[r²SCAN+DMFT at 600 K with a fixed double counting] Mn₂IrH₆ in R3̄m, rhombohedral, double counting: fixed, bands: r2scan, kelvin: 600: magnetic-ion character at the poorer band edge in DMFT, set to 0 if gapless or if a wide band determines the gap = 0.00 %, average long-lived magnetic moment of the Mn atoms from DMFT = 4.04 μB
[PBEsol+DMFT at 600 K with a fixed double counting] TaVPt₆ in P4/mmm, tetragonal, double counting: fixed, bands: pbesol, kelvin: 600: magnetic-ion character at the poorer band edge in DMFT, set to 0 if gapless or if a wide band determines the gap = 0.00 %
[PBEsol+DMFT at 600 K with a fixed double counting] PdNb₃S₆ in P6₃22, hexagonal: magnetic-ion character at the poorer band edge in DMFT, set to 0 if gapless or if a wide band determines the gap = 0.00 %
[PBEsol+DMFT at 600 K with a fixed double counting] TiNb₂S₄ in Pnnm, orthorhombic, double counting: fixed, bands: pbesol, kelvin: 600: magnetic-ion character at the poorer band edge in DMFT, set to 0 if gapless or if a wide band determines the gap = 0.00 %